Simulation summary

Crystal	Space group	Method	Direct absorption onset at α = 1 μm⁻¹ [eV]	Computed onset–gap separation (E_onset − E_gap) [eV]	Direct absorption onset at α = 10 μm⁻¹ [eV]	Direct contribution to the absorption coefficient at 589 nm [per μm]	Ideal PCE at 0.5 μm absorber thickness (direct transitions only) [%]
YSnF7	P21	r2SCAN shifted to the HSE06 gap	7.77	0.27	8.69	0.00	0.0
Ba2TiSi2O8	P4bm	r2SCAN shifted to the HSE06 gap	5.92	0.08	6.06	0.00	0.0